Compound  Space group  Functional  Result
C₂₁H₂₁ClSn  #146  HSE06  theoretical smallest direct gap 4.50 eV; theoretical energy gap including spin-orbit interaction 4.43 eV; theoretical direct band gap with SOC 4.47 eV
BiSbSe4  C2/m  r2SCAN+rVV10  theoretical smallest direct gap 0.83 eV
C3H6N2O4  P21/c  r2SCAN+rVV10  theoretical smallest direct gap 4.14 eV
CaPb₂(BO₃)₂  #12  HSE06  theoretical smallest direct gap 3.70 eV; theoretical energy gap including spin-orbit interaction 3.08 eV; theoretical direct band gap with SOC 3.42 eV
KSi₂P₃  #15  HSE06  theoretical smallest direct gap 1.76 eV
ZnB₁₂O₁₄(OH)₁₀  #14  B3LYP  theoretical smallest direct gap 8.02 eV
Ag2HgGeTe2Se2  C2  HSE06  theoretical smallest direct gap 0.41 eV; theoretical energy gap including spin-orbit interaction 0.25 eV; ρ 6.37 g/cc; energy relative to competing phases 20 meV per atom
BaBi₂Mo₄O₁₆  #15  HSE06  theoretical smallest direct gap 4.06 eV; theoretical energy gap including spin-orbit interaction 3.74 eV; theoretical direct band gap with SOC 3.74 eV
Ba₂UMoO₆  #225  HSE06  theoretical smallest direct gap 2.43 eV
CsBe2MnCl8  P-1  HSE06  theoretical smallest direct gap 1.33 eV
BaBi7Ti6O24  P1  HSE06  theoretical smallest direct gap 1.16 eV; theoretical energy gap including spin-orbit interaction 0.87 eV
RbKTcF₆  #163  HSE06  theoretical smallest direct gap 5.81 eV